Computed values

We ran HSE06 on As5BeCuGe2Si (space group P1) and found that its total spin moment is 0.00 μB/formula unit.
When AgHfRbTe3 (space group P21/m) is calculated with r²SCAN, the net magnetic moment is 0.00 μB/formula unit.
When B8BiTlZr5 (space group P-6m2) is calculated with r2SCAN+rVV10, the magnetic moment per formula unit is 0.00 μB.
We ran PBE on AuCaMg (space group Pnma) and found that its total spin moment is 0.00 μB/formula unit.
When CuMn3O4 (space group Fmmm) is calculated with PBEsol (remark: another spin order may be lower), the net magnetic moment is 10.06 μB per formula unit.
We ran r²SCAN on Ba3O5Ti (space group I4cm) and found that its total spin moment is 0.00 μB per formula unit.
When Co2Rh (space group Immm) is calculated with LDA (remark: another spin order may be lower), the total spin moment is 3.24 μB/formula unit.
When AgNa3Se6U2 (space group C2/m) is calculated with r2SCAN+rVV10, the net moment per formula unit is 4.00 μB.
When spinel CoCr2O4 (space group Fd-3m) is calculated with r2SCAN+rVV10, the magnetic moment per formula unit is 3.00 μB.
We ran PBEsol on NaErTe2 (space group R-3m) (remark: other calculations of this phase find no net moment) and found that its total spin moment per formula unit is 2.78 μB.
When Br2GaPd5 (space group I4/mmm) is calculated with r²SCAN, the net magnetic moment is 0.00 μB/formula unit.
When L10 FeNi is calculated with PBEsol, the magnetic moment is 3.16 μB/formula unit.